Calculated properties

[r²SCAN+rVV10 with HSE06 band edges] Pnma Nd2S3(100) with an I-42d MgSiAs2(110) overlayer (remark: 4f levels left out): valence offset (film less substrate) = 1.15 eV, conduction offset (film less substrate) = 1.48 eV
[r²SCAN+rVV10] TlK3Cs2Cl6 in C2/m: mean Bader basin volume (Cs) = 38.2 Å³, mean Bader basin volume (K) = 21.8 Å³, mean Bader basin volume (Tl) = 34.4 Å³, mean Bader basin volume (Cl) = 38.2 Å³
[DFT (r2SCAN)] Ru4Ho3Si12 in Cmce: electrons per atom (filled shells, Ho 5d) = 2.2, band centre from the Fermi level (filled shells, Ho 5d) = -3.78 eV, electrons per atom (filled shells, Ru 4d) = 7.6, band centre from the Fermi level (filled shells, Ru 4d) = -3.33 eV, electrons per atom (filled shells, Si 3p) = 2.7, band centre from the Fermi level (filled shells, Si 3p) = -4.64 eV
[HSE06+SOC] Ag5PTe2S4 in Amm2, mobile holes (h⁺): Seebeck coefficient at 900 K (doping 1e+18 per cm³) = -29 μV/K, Seebeck coefficient at 900 K (doping 1e+19 per cm³) = -19 μV/K, Seebeck coefficient at 900 K (doping 1e+20 per cm³) = 74 μV/K, Seebeck coefficient at 900 K (doping 1e+21 per cm³) = 69 μV/K
[DFT (r2SCAN)] K3Ba2CeO6 in C2/m: volume = 19.5 Å³ per atom
[hybrid DFT (HSE06)] GaInBa2O5 in Imma, silicon on the gallium site: transition level above valence band (+1/0) = 2.89 eV, transition level below conduction band (+1/0) = 0.01 eV
[DFT (r2SCAN)] Ta2Sc2N in P4/nmm: energy of formation = -0.83 eV per atom
[DFT (r2SCAN)] Pt3Rh2Sc4 in C2/m: electrons per atom (filled shells, Sc 3d) = 1.8, band centre from the Fermi level (filled shells, Sc 3d) = -2.68 eV, electrons per atom (filled shells, Rh 4d) = 8.5, band centre from the Fermi level (filled shells, Rh 4d) = -2.41 eV, electrons per atom (filled shells, Pt 5d) = 9.0, band centre from the Fermi level (filled shells, Pt 5d) = -3.49 eV
[DFT (r2SCAN)] In6Au3Ba2 in P-62m: wavelength (dip in reflectance) = 390 nm, reflectance (dip in reflectance) = 54 %
[DFT-PBEsol] CuSr2O2Cl in R-3m: static permittivity = 7.9
[r²SCAN+rVV10 shifted to the HSE06 gap] C5H8O3S in P-1: onset of direct absorption at 1 per μm = 5.58 eV, calculated onset above band gap = 0.10 eV, onset of direct absorption at 10 per μm = 6.67 eV, direct absorption at 589 nm = 0.00 per μm, efficiency of an ideal solar cell 0.5 μm thick by direct absorption = 0.0 %
[DFT (r2SCAN)] CuSr2H6 in P-3m1: bulk modulus = 53 GPa
[DFT (r2SCAN)] Y3La in Cmcm (remark: metallic, and in good metals electrons carry most of the heat): bulk over shear modulus = 1.54, longitudinal sound speed = 3.67 km/s, transverse sound speed = 2.16 km/s, mean sound speed = 2.40 km/s, Debye temperature = 218 K, minimum lattice thermal conductivity = 0.42 W/(m K)
[r²SCAN+SOC] ordered Sr0.5Ca1.5Sn in Pmc21, mobile holes (h⁺) (remark: The undoped crystal's own electrons and holes change the coefficient by 10 μV/K or more up to 10¹⁸ per cm³ at 600 K and up to 10¹⁹ at 900 K, and the second set's often at heavier doping and lower temperature too. Those values, of which some even have their sign reversed, hang on the gap, and on giving electrons and holes the same relaxation time. r2SCAN usually makes a gap too narrow. HSE06 gives these bands a gap of 0.57 eV): Seebeck coefficient at 600 K (doping 1e+18 per cm³) = 325 μV/K, Seebeck coefficient at 600 K (doping 1e+19 per cm³) = 348 μV/K, Seebeck coefficient at 600 K (doping 1e+20 per cm³) = 169 μV/K, Seebeck coefficient at 600 K (doping 1e+21 per cm³) = 55 μV/K
[DFT (r2SCAN)] Zn3Ag2O4 in Cc: energy of formation = -1.12 eV per atom
[r²SCAN+rVV10 with HSE06 band edges] TeSe5 in C2, I on Se's site, site 4c at 0.11 0.61 0.34: unpaired electrons (charge +1) = 0.00, unpaired electrons (charge 0) = 1, unpaired electrons (charge -1) = 0.00, unpaired electrons (charge -3) = 0.00
[DFT (r2SCAN)] sodium orthosilicate in P-1, evaluated at temperature T = 300 K: frequency below which heat is carried in 100 nm grains (50%) = 82 cm-1, frequency below which heat is carried in 100 nm grains (90%) = 221 cm-1
[PBEsol+DMFT] YCo2Ge2 in Fmmm: largest lasting moment of a d shell in the paramagnet = 0.205 μB, largest instantaneous moment of a d shell = 1.413 μB, mass enhancement of the quasiparticles = 1.341
[DFT (r2SCAN)] thorium titanate in C2/c: electronic permittivity = 5.24, ionic permittivity = 28.9, refractive index = 2.29, birefringence = 0.219, reflectance below the gap = 0.154, electronic polarisability = 15.3 Å³ per formula unit
[DFT-PBEsol] KAgCl3 in C2/c: volume = 27.7 Å³ per atom
[r²SCAN+U] MoScSr2O6 in P21/c: elastic constant (C11) = 256 GPa, elastic constant (C12) = 115 GPa, elastic constant (C13) = 121 GPa, elastic constant (C22) = 254 GPa, elastic constant (C23) = 96.0 GPa, elastic constant (C33) = 272 GPa
[r²SCAN with HSE06 band edges] GaBeCuSe3 in Cm, magnesium on the copper site, under the most favorable growth conditions for the defect: formation energy with Fermi level in mid gap = 0.82 eV
[r²SCAN with HSE06 band edges] Cu3POSe3 in Cm, selenium monovacancy, 2a site, fractional coordinates 1.0, 0, 0.36, growth limit where the defect forms most readily (remark: further charges may be stable): formation energy with Fermi level in mid gap = 1.38 eV
[DFT (r2SCAN)] GaIn2Mg8 in Immm: plasma frequency = 5.09 eV, rms Fermi velocity = 8.59 ×10⁵ m/s, resistivity times mean free path = 17.1 ×10⁻¹⁶ Ω m², lowest plasma frequency = 5.00 eV, highest plasma frequency = 5.23 eV, resistivity times mean free path along best axis = 16.7 ×10⁻¹⁶ Ω m²